r2SCAN run on RhIrAsO6 (space group P-31c) finished: intraband plasma frequency = 1.55 eV, rms band velocity at the Fermi level = 1.63 ×10⁵ m/s, ρ0 × λ = 35.6 ×10⁻¹⁶ Ω m², ωp,min = 1.20 eV, max. plasma freq. = 1.70 eV, product of resistivity and electron mean free path along the most favourable axis = 29.9 ×10⁻¹⁶ Ω m²
r2SCAN run on Pd3Pt2Au (space group P4/mmm) finished: intraband plasma frequency = 5.77 eV, rms band velocity at the Fermi level = 3.84 ×10⁵ m/s, ρ0 × λ = 7.23 ×10⁻¹⁶ Ω m², ωp,min = 5.16 eV, max. plasma freq. = 6.05 eV, product of resistivity and electron mean free path along the most favourable axis = 6.44 ×10⁻¹⁶ Ω m²
r2SCAN+rVV10 run on Nb2S (space group P4/nmm) finished: intraband plasma frequency = 3.66 eV, rms band velocity at the Fermi level = 3.80 ×10⁵ m/s, ρ0 × λ = 15.7 ×10⁻¹⁶ Ω m², ωp,min = 2.24 eV, max. plasma freq. = 4.20 eV, product of resistivity and electron mean free path along the most favourable axis = 12.0 ×10⁻¹⁶ Ω m²
r2SCAN run on CaRh3Ge7 (space group R-3c) finished: intraband plasma frequency = 2.71 eV, rms band velocity at the Fermi level = 4.24 ×10⁵ m/s, ρ0 × λ = 30.9 ×10⁻¹⁶ Ω m², ωp,min = 2.00 eV, max. plasma freq. = 3.00 eV, product of resistivity and electron mean free path along the most favourable axis = 25.8 ×10⁻¹⁶ Ω m²
r2SCAN run on LaCu2AlSn (space group P4/nmm) finished: intraband plasma frequency = 4.73 eV, rms band velocity at the Fermi level = 6.56 ×10⁵ m/s, ρ0 × λ = 15.4 ×10⁻¹⁶ Ω m², ωp,min = 4.17 eV, max. plasma freq. = 4.98 eV, product of resistivity and electron mean free path along the most favourable axis = 13.6 ×10⁻¹⁶ Ω m²
r2SCAN run on Ti2Al4C5 (space group R-3m) finished: intraband plasma frequency = 2.58 eV, rms band velocity at the Fermi level = 3.90 ×10⁵ m/s, ρ0 × λ = 31.9 ×10⁻¹⁶ Ω m², ωp,min = 0.78 eV, max. plasma freq. = 3.11 eV, product of resistivity and electron mean free path along the most favourable axis = 22.1 ×10⁻¹⁶ Ω m²
r2SCAN run on NiZn3 (space group I4/mmm) finished: intraband plasma frequency = 6.92 eV, rms band velocity at the Fermi level = 8.24 ×10⁵ m/s, ρ0 × λ = 8.81 ×10⁻¹⁶ Ω m², ωp,min = 6.47 eV, max. plasma freq. = 7.13 eV, product of resistivity and electron mean free path along the most favourable axis = 8.64 ×10⁻¹⁶ Ω m²
r2SCAN run on BaAgAu10 (space group Pmmm) finished: intraband plasma frequency = 4.74 eV, rms band velocity at the Fermi level = 8.41 ×10⁵ m/s, ρ0 × λ = 19.5 ×10⁻¹⁶ Ω m², ωp,min = 4.06 eV, max. plasma freq. = 5.43 eV, product of resistivity and electron mean free path along the most favourable axis = 15.5 ×10⁻¹⁶ Ω m²
r2SCAN+rVV10 run on KNiAs (space group C2/m) finished: intraband plasma frequency = 2.03 eV, rms band velocity at the Fermi level = 2.68 ×10⁵ m/s, ρ0 × λ = 35.1 ×10⁻¹⁶ Ω m², ωp,min = 1.37 eV, max. plasma freq. = 2.74 eV, product of resistivity and electron mean free path along the most favourable axis = 23.1 ×10⁻¹⁶ Ω m²
r2SCAN run on Y2Rh3PtIn2 (space group P3m1) finished: intraband plasma frequency = 3.74 eV, rms band velocity at the Fermi level = 4.49 ×10⁵ m/s, ρ0 × λ = 17.2 ×10⁻¹⁶ Ω m², ωp,min = 3.06 eV, max. plasma freq. = 4.04 eV, product of resistivity and electron mean free path along the most favourable axis = 15.7 ×10⁻¹⁶ Ω m²
r2SCAN run on FeCo3Pt4 (space group Pmma) finished: intraband plasma frequency = 5.30 eV, rms band velocity at the Fermi level = 5.68 ×10⁵ m/s, ρ0 × λ = 12.1 ×10⁻¹⁶ Ω m², ωp,min = 5.11 eV, max. plasma freq. = 5.58 eV, product of resistivity and electron mean free path along the most favourable axis = 10.3 ×10⁻¹⁶ Ω m²
r2SCAN+rVV10 run on ordered NiSeBr0.5Cl0.5 (space group Pmm2) finished: intraband plasma frequency = 2.38 eV, rms band velocity at the Fermi level = 3.49 ×10⁵ m/s, ρ0 × λ = 34.4 ×10⁻¹⁶ Ω m², ωp,min = 1.38 eV, max. plasma freq. = 3.31 eV, product of resistivity and electron mean free path along the most favourable axis = 22.9 ×10⁻¹⁶ Ω m²
r2SCAN run on ordered BaAg2In1.5Ga0.5 (space group P-4m2) finished: intraband plasma frequency = 4.37 eV, rms band velocity at the Fermi level = 5.59 ×10⁵ m/s, ρ0 × λ = 15.5 ×10⁻¹⁶ Ω m², ωp,min = 3.35 eV, max. plasma freq. = 4.80 eV, product of resistivity and electron mean free path along the most favourable axis = 12.4 ×10⁻¹⁶ Ω m²
r2SCAN run on V2MoFe (space group P4/mmm) finished: intraband plasma frequency = 5.13 eV, rms band velocity at the Fermi level = 4.73 ×10⁵ m/s, ρ0 × λ = 9.54 ×10⁻¹⁶ Ω m², ωp,min = 5.05 eV, max. plasma freq. = 5.16 eV, product of resistivity and electron mean free path along the most favourable axis = 9.16 ×10⁻¹⁶ Ω m²
r2SCAN run on Ni2Zn3Si (space group Fd-3m) finished: intraband plasma frequency = 4.85 eV, rms band velocity at the Fermi level = 6.12 ×10⁵ m/s, ρ0 × λ = 13.2 ×10⁻¹⁶ Ω m²
r2SCAN run on Ti2IrGa (space group F-43m) finished: intraband plasma frequency = 2.61 eV, rms band velocity at the Fermi level = 2.93 ×10⁵ m/s, ρ0 × λ = 23.5 ×10⁻¹⁶ Ω m², current spin polarization = 100 %